Within r2SCAN, a neutral cobalt antisite on the indium site in InCoF6 (No. 148) (supercell size: 32 atoms) is found to have a mean radial displacement of the defect's first coordination shell (positive outward) of -0.149 Å and a maximum host-atom displacement Δr_max of 0.200 Å.

Within r2SCAN, a neutral vacancy on the nickel sublattice in ZrPtNi4 (No. 216) (supercell size: 24 atoms) is found to have a mean radial displacement of the defect's first coordination shell (positive outward) of -0.040 Å and a maximum host-atom displacement Δr_max of 0.043 Å.

A neutral vacancy on the phosphorus sublattice in InAl2NP2 (No. 44) (supercell size: 30 atoms) was studied in r2SCAN, where its mean radial displacement of the defect's first coordination shell (positive outward) equals -0.128 Å and its maximum host-atom displacement Δr_max equals 0.405 Å.

Within r2SCAN, a neutral vacancy on the silver sublattice in La2AgAl7 (No. 99) (supercell size: 40 atoms) is found to have a mean radial displacement of the defect's first coordination shell (positive outward) of -0.188 Å and a maximum host-atom displacement Δr_max of 0.192 Å.

A neutral rhenium antisite on the molybdenum site in Mo2VReTe8 (No. 44) (supercell size: 24 atoms) was studied in r2SCAN+rVV10 (remark: doubtful), where its mean radial displacement of the defect's first coordination shell (positive outward) equals -0.027 Å and its maximum host-atom displacement Δr_max equals 0.105 Å.

Within r2SCAN, a neutral N vacancy (site 4 of 4) in Ti4Nb3N7 (C2/m) (42-atom cell) is found to have a mean radial displacement of the defect's first coordination shell (positive outward) of 0.052 Å and a maximum host-atom displacement Δr_max of 0.129 Å.

A neutral vacancy on the magnesium sublattice (site 3 of 3) in CaMg6VO8 (No. 123) (supercell size: 32 atoms) was studied in r2SCAN, where its mean radial displacement of the defect's first coordination shell (positive outward) equals 0.149 Å and its maximum host-atom displacement Δr_max equals 0.255 Å.

A neutral vacancy on the nickel sublattice in NiBi2O6 (No. 58) (supercell size: 36 atoms) was studied in r2SCAN, where its mean radial displacement of the defect's first coordination shell (positive outward) equals 0.208 Å and its maximum host-atom displacement Δr_max equals 0.251 Å.

Within r2SCAN, a neutral vacancy on the germanium sublattice (site 1 of 2) in ordered Sn0.25Ge0.75O2 (No. 10) (supercell size: 48 atoms) is found to have a mean radial displacement of the defect's first coordination shell (positive outward) of 0.105 Å and a maximum host-atom displacement Δr_max of 0.210 Å.

A neutral S vacancy (site 3 of 4) in ZrMoS4 (P-3m1) (48-atom cell) was studied in r2SCAN+rVV10, where its mean radial displacement of the defect's first coordination shell (positive outward) equals 0.026 Å and its maximum host-atom displacement Δr_max equals 0.184 Å.

A neutral vacancy on the palladium sublattice in K2PdO2 (No. 36) (supercell size: 30 atoms) was studied in r2SCAN, where its mean radial displacement of the defect's first coordination shell (positive outward) equals 0.301 Å and its maximum host-atom displacement Δr_max equals 0.346 Å.

Within r2SCAN, a neutral vacancy on the platinum sublattice (5-fold site) in Ca2Pt3PdAl4 (No. 115) (supercell size: 30 atoms) is found to have a mean radial displacement of the defect's first coordination shell (positive outward) of 0.023 Å and a maximum host-atom displacement Δr_max of 0.083 Å.

Within r2SCAN, a neutral vacancy on the zirconium sublattice (next to 2 C and 4 N) in Hf6Zr2CN7 (No. 47) (supercell size: 32 atoms) is found to have a mean radial displacement of the defect's first coordination shell (positive outward) of 0.056 Å and a maximum host-atom displacement Δr_max of 0.127 Å.